With r2SCAN+rVV10, we obtain for GaCrSe3 (space group Cmc2_1) a layer height h from lowest to highest nucleus of 7.09 Å, a bulk interlayer spacing of 9.63 Å and a shortest distance between atoms in adjacent layers of 3.84 Å.
With r2SCAN+rVV10, we obtain for NbSe2Br2 (space group C2/m) a layer height h from lowest to highest nucleus of 4.36 Å, a layer strain upon isolation from the bulk of 0.0 %, a bulk interlayer spacing of 6.60 Å and a shortest distance between atoms in adjacent layers of 3.59 Å.
With r2SCAN+rVV10, we obtain for RaAl2Br8 (space group P2/c) a layer height h from lowest to highest nucleus of 5.70 Å, a bulk interlayer spacing of 8.15 Å and a shortest distance between atoms in adjacent layers of 3.84 Å.
Calculations on Fe2VSe3 (space group P2_1/m) with r2SCAN+rVV10 yield a layer height h from lowest to highest nucleus of 3.34 Å, a layer strain upon isolation from the bulk of 0.0 %, a bulk interlayer spacing of 6.20 Å and a shortest distance between atoms in adjacent layers of 3.63 Å.
With r2SCAN+rVV10, we obtain for AuSbS2 (space group P-1) a layer height h from lowest to highest nucleus of 2.06 Å, a bulk interlayer spacing of 4.29 Å and a shortest distance between atoms in adjacent layers of 3.21 Å.
Calculations on ZrTe2S (space group P21/m) with r2SCAN+rVV10 yield a layer height h from lowest to highest nucleus of 6.74 Å, a bulk interlayer spacing of 9.78 Å and a shortest distance between atoms in adjacent layers of 4.13 Å.